{"compound": "InSnSe3", "space_group": "P-1", "method": "HSE06 + SOC", "thermopower S at 300 K (undoped, direction of third-highest electrical conductivity) [uV/K]": 8, "thermopower S at 600 K (undoped, direction of third-highest electrical conductivity) [uV/K]": 16, "thermopower S at 900 K (undoped, direction of third-highest electrical conductivity) [uV/K]": 23}
{"compound": "chalcopyrite silver indium diselenide", "space_group": "I-42d", "method": "r²SCAN + SOC", "remark": "The undoped crystal's own electrons and holes change the coefficient by 10 μV/K or more up to 10¹⁸ per cm³ at 600 K and up to 10¹⁹ at 900 K, and the second set's often at heavier doping and lower temperature too. Those values, of which some even have their sign reversed, hang on the gap, and on giving electrons and holes the same relaxation time. r2SCAN usually makes a gap too narrow. HSE06 gives these bands a gap of 0.90 eV", "thermoelectric power of the undoped crystal parallel to the a axis at 300 K [uV/K]": -516, "thermoelectric power of the undoped crystal parallel to the a axis at 600 K [uV/K]": -258, "thermoelectric power of the undoped crystal parallel to the a axis at 900 K [uV/K]": -176, "undoped c-axis Seebeck coefficient at 300 K [uV/K]": -395, "undoped c-axis Seebeck coefficient at 600 K [uV/K]": -244, "undoped c-axis Seebeck coefficient at 900 K [uV/K]": -172}
{"compound": "beta-cadmium orthotellurate", "method": "r²SCAN + SOC", "remark": "The undoped crystal's own electrons and holes change the coefficient by 10 μV/K or more up to 10¹⁸ per cm³ at 900 K, and the second set's often at heavier doping and lower temperature too. Those values hang on the gap, and on giving electrons and holes the same relaxation time. r2SCAN usually makes a gap too narrow. HSE06 gives these bands a gap of 2.44 eV", "thermoelectric power of the undoped crystal parallel to the a axis at 900 K [uV/K]": -659, "undoped c-axis Seebeck coefficient at 900 K [uV/K]": -676}
{"compound": "CaRh2B2", "space_group": "Fddd", "method": "r²SCAN + SOC", "remark": "The undoped crystal's own electrons and holes change the coefficient by 10 μV/K or more up to 10²¹ per cm³ at 300 K, up to 10²¹ at 600 K and up to 10²¹ at 900 K, and the second set's often at heavier doping and lower temperature too. Those values hang on the overlap, and on giving electrons and holes the same relaxation time. r2SCAN can close a real gap. HSE06 gives these bands no gap", "thermoelectric power of the undoped crystal parallel to the a axis at 300 K [uV/K]": -13, "thermoelectric power of the undoped crystal parallel to the a axis at 600 K [uV/K]": -27, "thermoelectric power of the undoped crystal parallel to the a axis at 900 K [uV/K]": -42, "intrinsic Sbb(300 K) [uV/K]": 15, "intrinsic Sbb(600 K) [uV/K]": 29, "intrinsic Sbb(900 K) [uV/K]": 40}
{"compound": "Cu2HgGeTe2S2", "space_group": "Fmm2", "method": "r²SCAN + SOC", "remark": "The undoped crystal's own electrons and holes change the coefficient by 10 μV/K or more up to 10²⁰ per cm³ at 300 K, up to 10²⁰ at 600 K and up to 10²¹ at 900 K, and the second set's often at heavier doping and lower temperature too. Those values, of which some even have their sign reversed, hang on the overlap, and on giving electrons and holes the same relaxation time. r2SCAN can close a real gap. HSE06 gives these bands a gap of 0.40 eV", "intrinsic thermopower at 300 K [uV/K]": -16, "intrinsic thermopower at 600 K [uV/K]": -21, "intrinsic thermopower at 900 K [uV/K]": -28}
{"compound": "As2Te5", "space_group": "C2/m", "method": "r²SCAN + SOC", "remark": "The undoped crystal's own electrons and holes change the coefficient by 10 μV/K or more up to 10²⁰ per cm³ at 300 K, up to 10²⁰ at 600 K and up to 10²¹ at 900 K, and the second set's often at heavier doping and lower temperature too. Those values, of which some even have their sign reversed, hang on the overlap, and on giving electrons and holes the same relaxation time. r2SCAN can close a real gap. HSE06 gives these bands no gap", "intrinsic thermopower at 300 K [uV/K]": 14, "intrinsic thermopower at 600 K [uV/K]": -3, "intrinsic thermopower at 900 K [uV/K]": -27}
{"compound": "AlTi4N3 MAX phase", "method": "HSE06 + SOC", "intrinsic thermopower at 600 K [uV/K]": -15, "intrinsic thermopower at 900 K [uV/K]": -33}
{"compound": "KPd2O3", "space_group": "R-3m", "method": "r²SCAN + SOC", "remark": "The undoped crystal's own electrons and holes change the coefficient by 10 μV/K or more up to 10¹⁹ per cm³ at 600 K and up to 10²⁰ at 900 K, and the second set's often at heavier doping and lower temperature too. Those values hang on the gap, and on giving electrons and holes the same relaxation time. r2SCAN usually makes a gap too narrow. HSE06 gives these bands a gap of 1.71 eV", "thermoelectric power of the undoped crystal parallel to the a axis at 300 K [uV/K]": 396, "thermoelectric power of the undoped crystal parallel to the a axis at 600 K [uV/K]": 182, "thermoelectric power of the undoped crystal parallel to the a axis at 900 K [uV/K]": 136, "undoped c-axis Seebeck coefficient at 300 K [uV/K]": -930, "undoped c-axis Seebeck coefficient at 600 K [uV/K]": -525, "undoped c-axis Seebeck coefficient at 900 K [uV/K]": -374}
{"compound": "LaPdScTe3", "space_group": "P21/m", "method": "r²SCAN + SOC", "remark": "The undoped crystal's own electrons and holes change the coefficient by 10 μV/K or more up to 10²⁰ per cm³ at 300 K, up to 10²⁰ at 600 K and up to 10²⁰ at 900 K, and the second set's often at heavier doping and lower temperature too. Those values, of which some even have their sign reversed, hang on the overlap, and on giving electrons and holes the same relaxation time. r2SCAN can close a real gap. HSE06 gives these bands no gap", "Seebeck coefficient along the maximum-conductivity direction at zero doping and T = 300 K [uV/K]": 19, "Seebeck coefficient along the maximum-conductivity direction at zero doping and T = 600 K [uV/K]": 17, "Seebeck coefficient along the maximum-conductivity direction at zero doping and T = 900 K [uV/K]": -1, "intrinsic S at T = 300 K along the principal axis with the second-largest σ [uV/K]": -34, "intrinsic S at T = 600 K along the principal axis with the second-largest σ [uV/K]": -52, "intrinsic S at T = 900 K along the principal axis with the second-largest σ [uV/K]": -65}
{"compound": "tetragonal cuprous sulfide", "method": "r²SCAN + SOC", "remark": "The undoped crystal's own electrons and holes change the coefficient by 10 μV/K or more up to 10¹⁹ per cm³ at 900 K, and the second set's often at heavier doping and lower temperature too. Those values, of which some even have their sign reversed, hang on the gap, and on giving electrons and holes the same relaxation time. r2SCAN usually makes a gap too narrow", "thermoelectric power of the undoped crystal parallel to the a axis at 600 K [uV/K]": -557, "thermoelectric power of the undoped crystal parallel to the a axis at 900 K [uV/K]": -381, "undoped c-axis Seebeck coefficient at 600 K [uV/K]": -554, "undoped c-axis Seebeck coefficient at 900 K [uV/K]": -389}
{"compound": "WMo2Se4S2", "space_group": "P3m1", "method": "r²SCAN + SOC", "remark": "The undoped crystal's own electrons and holes change the coefficient by 10 μV/K or more up to 10¹⁹ per cm³ at 900 K, and the second set's often at heavier doping and lower temperature too. Those values hang on the gap, and on giving electrons and holes the same relaxation time. r2SCAN usually makes a gap too narrow. HSE06 gives these bands a gap of 1.13 eV", "intrinsic thermopower at 600 K [uV/K]": -308, "intrinsic thermopower at 900 K [uV/K]": -214}
{"compound": "Sr5Si3", "space_group": "I4/mcm", "method": "r²SCAN + SOC", "remark": "The undoped crystal's own electrons and holes change the coefficient by 10 μV/K or more up to 10²¹ per cm³ at 300 K, up to 10²¹ at 600 K and up to 10²¹ at 900 K, and the second set's often at heavier doping and lower temperature too. Those values hang on the overlap, and on giving electrons and holes the same relaxation time. r2SCAN can close a real gap. HSE06 gives these bands no gap", "intrinsic thermopower at 300 K [uV/K]": 11, "intrinsic thermopower at 600 K [uV/K]": 10, "intrinsic thermopower at 900 K [uV/K]": 0}
{"compound": "CaZnGe", "space_group": "P-6m2", "method": "HSE06 + SOC", "thermoelectric power of the undoped crystal parallel to the a axis at 600 K [uV/K]": -4, "undoped c-axis Seebeck coefficient at 300 K [uV/K]": -46, "undoped c-axis Seebeck coefficient at 600 K [uV/K]": -59, "undoped c-axis Seebeck coefficient at 900 K [uV/K]": -57}
{"compound": "ScTaIr2Sb2", "space_group": "Pmn21", "method": "r²SCAN + SOC", "remark": "The undoped crystal's own electrons and holes change the coefficient by 10 μV/K or more up to 10¹⁹ per cm³ at 900 K, and the second set's often at heavier doping and lower temperature too. Those values hang on the gap, and on giving electrons and holes the same relaxation time. HSE06 gives these bands a gap of 1.12 eV", "intrinsic thermopower at 600 K [uV/K]": -29, "intrinsic thermopower at 900 K [uV/K]": -44}
{"compound": "Nb2Rh2GaSb", "space_group": "I-42d", "method": "HSE06 + SOC", "intrinsic thermopower at 600 K [uV/K]": -246, "intrinsic thermopower at 900 K [uV/K]": -225}
{"compound": "Ca3Al2P4", "space_group": "C2/c", "method": "HSE06 + SOC", "intrinsic thermopower at 900 K [uV/K]": 286}
{"compound": "Ag3AsS3", "space_group": "R3c", "method": "HSE06 + SOC", "thermoelectric power of the undoped crystal parallel to the a axis at 900 K [uV/K]": 110, "undoped c-axis Seebeck coefficient at 900 K [uV/K]": -376}
{"compound": "Zn4InAs3", "space_group": "R-3m", "method": "HSE06 + SOC", "intrinsic thermopower at 300 K [uV/K]": -6, "intrinsic thermopower at 600 K [uV/K]": -13, "intrinsic thermopower at 900 K [uV/K]": -18}
{"compound": "LaY2In3Te6", "space_group": "C2/m", "method": "HSE06 + SOC", "Seebeck coefficient along the maximum-conductivity direction at zero doping and T = 300 K [uV/K]": 41, "Seebeck coefficient along the maximum-conductivity direction at zero doping and T = 600 K [uV/K]": 9, "Seebeck coefficient along the maximum-conductivity direction at zero doping and T = 900 K [uV/K]": -1, "intrinsic S at T = 300 K along the principal axis with the second-largest σ [uV/K]": 433, "intrinsic S at T = 600 K along the principal axis with the second-largest σ [uV/K]": 249, "intrinsic S at T = 900 K along the principal axis with the second-largest σ [uV/K]": 200}
{"compound": "AgGaTeSe", "space_group": "I212121", "method": "HSE06 + SOC", "thermoelectric power of the undoped crystal parallel to the a axis at 600 K [uV/K]": -650, "thermoelectric power of the undoped crystal parallel to the a axis at 900 K [uV/K]": -446, "intrinsic Sbb(600 K) [uV/K]": -711, "intrinsic Sbb(900 K) [uV/K]": -469, "undoped c-axis Seebeck coefficient at 600 K [uV/K]": -700, "undoped c-axis Seebeck coefficient at 900 K [uV/K]": -484}
{"compound": "CdC6O4Cl2·3H2O", "space_group": "C2/c", "method": "r²SCAN + SOC", "remark": "The undoped crystal's own electrons and holes change the coefficient by 10 μV/K or more up to 10¹⁸ per cm³ at 900 K, and the second set's often at heavier doping and lower temperature too. Those values hang on the gap, and on giving electrons and holes the same relaxation time. r2SCAN usually makes a gap too narrow. HSE06 gives these bands a gap of 2.11 eV; The holes are so heavy that they may hop rather than move in bands, which the calculation assumes", "intrinsic thermopower at 900 K [uV/K]": 321}
{"compound": "ordered Mg0.4Cd0.6Se", "space_group": "I-4m2", "method": "r²SCAN + SOC", "intrinsic thermopower at 900 K [uV/K]": -777}
{"compound": "BaIr4S8", "space_group": "C2/m", "method": "r²SCAN + SOC", "remark": "The undoped crystal's own electrons and holes change the coefficient by 10 μV/K or more up to 10¹⁹ per cm³ at 900 K, and the second set's often at heavier doping and lower temperature too. Those values hang on the gap, and on giving electrons and holes the same relaxation time. r2SCAN usually makes a gap too narrow. HSE06 gives these bands a gap of 1.61 eV", "Seebeck coefficient along the maximum-conductivity direction at zero doping and T = 600 K [uV/K]": -36, "Seebeck coefficient along the maximum-conductivity direction at zero doping and T = 900 K [uV/K]": 22, "intrinsic S at T = 600 K along the principal axis with the second-largest σ [uV/K]": -217, "thermopower S at 600 K (undoped, direction of third-highest electrical conductivity) [uV/K]": -484, "thermopower S at 900 K (undoped, direction of third-highest electrical conductivity) [uV/K]": -351}
{"compound": "PdTeI2", "space_group": "P-1", "method": "HSE06 + SOC", "intrinsic thermopower at 300 K [uV/K]": -250, "intrinsic thermopower at 600 K [uV/K]": -151, "intrinsic thermopower at 900 K [uV/K]": -121}